DFT results

At the DFT (r2SCAN) level, monoclinic Sr₆Pt₂N [P2₁/c] shows an incompressibility of 32 GPa. According to r2SCAN shifted to the HSE06 gap, KPN2 [I-42d] has an ordinary index no at 589 nm (E ⊥ c) of 2.00 and a n (E ∥ c, λ = 589 nm) of 1.97. According to DFT (r2SCAN), a neutral Mn vacancy in L12 MnNi3 [Pm-3m] (Mn-rich) has an E_form of 3.02 eV. At the r2SCAN+rVV10 level, amorphous Ca40Al38Si22 oxide (remark: a learned potential made the glass; this method failed its lab check; its conductivities tend to be low) shows an Allen-Feldman thermal conductivity at 600 K of 1.10 W/(m K). At the DFT-PBEsol level, a (101̄0)-oriented surface of hexagonal FeB₂ [P6₃/mmc] (t_film = 4.8 Å) shows an electron work function of 4.63 eV. According to DFT (r2SCAN), the (111) surface of ScFe2 [Fd-3m] (ending in half a plane of Fe over Sc) has a Δz of surface Fe (positive away from the slab center) of -0.13 Å. According to DFT (r2SCAN), tetragonal Pt₇SnP₂ [I4/mmm] has a Bader partial charge averaged over Pt sites of -0.26 e, a Bader partial charge averaged over Sn sites of 1.19 e and a Bader partial charge averaged over P sites of 0.33 e. At the r2SCAN with HSE06 band edges level, a lithium atom occupying a strontium lattice site in orthorhombic Sr₂LaGaO₅ [Fmmm] (8g (0.17, 0, 0)) shows a PL FWHM (300 K, electron capture, initial charge 0) of 0.63 eV. In the lab, In2O3 (Ia-3) shows a surface ionisation energy of 8.15 eV. At the DFT (r2SCAN) level, a (011̄2)-oriented surface of corundum-type In₂O₃ [R3̄c] shows a VBM depth below vacuum of 6.17 eV. At the DFT (r2SCAN) level, rhombohedral Mg₃TeO₆ [R3̄] shows a pressure derivative of the band gap of 53.7 meV/GPa, a computed hydrostatic deformation potential of the gap (dE_g/dlnV) of -7.35 eV, a computed slope of the minimum direct gap vs. ln(V/V0) of -7.76 eV and a bulk modulus −V(∂P/∂V) of 137 GPa. At the DFT (r2SCAN) level, rhombohedral Sc₄Pt₂ZnGa [R3̄m] shows a ρλ figure of merit along the worst transport axis of 15.3 ×10⁻¹⁶ Ω m². At the DFT (r2SCAN) level, orthorhombic PdAgGa₄ [Fddd] shows a R(450 nm) of 66 %, a R(550 nm) of 70 %, a R(633 nm) of 65 % and a R(650 nm) of 65 %. According to DFT (r2SCAN), tetragonal CrAl [P4/nmm] has an unscreened free-carrier plasma energy ħω_p of 3.03 eV, a lowest principal unscreened plasma frequency of 2.78 eV, a position of the lowest plasmon resonance of 18.83 eV, an αs (opaque sample) of 48 %, a luminous transmittance of a 10 nm thick film of 17 % and a hyperbolic window width of 0.00 eV. At the hybrid DFT (HSE06) level, a tungsten atom occupying a tantalum lattice site (site 3 of 3) in trigonal ZrTa₅Al₂C₄ [P3̄m1] (1 in every 20 substituted) shows a near-Fermi-level density of states (DOS, window half-width ≈ 0.4 eV) of 0.197 states/eV per atom. At the DFT (r2SCAN) level, rhombohedral CaMgAg₄Al₂ [R3̄m] shows an electric field gradient asymmetry η at the aluminum nucleus of 0.00, a magnitude of e²qQ/h at the Al site of 5.06 MHz and a highest Al NQR frequency of 1.52 MHz. According to DFT (r2SCAN), marcasite FeTe2 [Pnnm] has a conduction-band Fröhlich electron–phonon coupling constant of 0.303, a polaronic binding energy of a conduction electron of 11 meV, a polaron-renormalized electron effective mass of 1.6 m_e, a hole–LO-phonon Fröhlich coupling αh of 0.170, an E_bind of the hole polaron of 5.9 meV and a hole effective mass including the polaron correction of 0.44 m_e.